Computed values

ScCu2Zn9 (I41/amd) by DFT-r2SCAN -> net magnetic moment μ 0.00 μB per atom
BaSr3F8 (Pm-3m) by DFT-r2SCAN -> average Ba vibrational frequency ω_av 119 1/cm, average Sr vibrational frequency ω_av 143 1/cm, average F vibrational frequency ω_av 241 1/cm